Q: What does r²SCAN+rVV10 give for IrAlCl6 (#12)?
A: The formation energy is -1.3 eV/atom.